Calculated properties

compound	method	result
Ca in 800 nm of Ga18In18N36, doped to 4e16 cm⁻³	VASP (PBE+U)	energy level above the valence-band maximum (VBM) 0.5029 eV; log₁₀ Jd -20.1 A/cm²
Li paired with O in Ga18In18N36 of 10 nm thickness	HSE06 with charge correction, with the valence edge from PBE+U shifted to HSE06	energy level above the valence-band maximum (VBM) 0.7149 eV
Sb point defect in the Al6Ga30N36 host	VASP (HSE06 on PBE+U geometries)	energy level above the valence-band maximum (VBM) 1.304 eV; energy barrier for hole capture 0.666 eV; photoluminescence (PL) transition energy 1.98 eV; radiative electron-capture coefficient Cn 2.18 10⁻¹³ cm³/s
Al18Ga18N36 containing the Na–O defect complex	VASP (PBE+U)	energy level above the valence-band maximum (VBM) 1.429 eV; energy barrier for hole capture 0.473 eV; peak temperature in the DLTS spectrum 699 K; radiative electron-capture coefficient Cn 0.152 10⁻¹³ cm³/s
Ca defect in 3e16 cm⁻³ doped Ga21In15N36 of thickness 900 nm	VASP (PBE+U)	energy level above the valence-band maximum (VBM) 0.4558 eV; log₁₀ Jd -25.6 A/cm²
Al4Ga31In1N36 containing the Mg–P defect complex	HSE06 with charge correction, and PBE+U band edges corrected to HSE06	energy level above the valence-band maximum (VBM) 1.157 eV; photoluminescence (PL) transition energy 1.87 eV
Mg point defect in the Al10Ga26N36 host	VASP (HSE06 on PBE+U geometries)	energy level above the valence-band maximum (VBM) 0.4447 eV; log₁₀ of the hole capture rate constant -4.68 cm³/s; photoluminescence (PL) transition energy 3.01 eV; radiative electron-capture coefficient Cn 0.678 10⁻¹³ cm³/s
GaN containing the Ba–O defect complex	VASP (PBE+U)	energy level above the valence-band maximum (VBM) 0.7840 eV; log₁₀ of the hole capture rate constant -7.29 cm³/s; radiative electron-capture coefficient Cn 1.10 10⁻¹³ cm³/s